DFT results

Compound	Case	Theory	Energy relative to the unstrained cell [meV/atom]	Uniaxial stress, positive in tension [GPa]
LN-type zinc metatitanate	-1.6% [1-100] uniaxial strain	DFT (r2SCAN)	2.006	-3.945